Simulation summary

According to r2SCAN, orthorhombic barium difluoride [Pnma] has a total magnetic moment of 0.00 μB/formula unit.

According to PBEsol, Sc3Ti3FeBi2 [P-62m] (remark: another spin order may be lower) has a total magnetic moment of 2.15 μB/formula unit.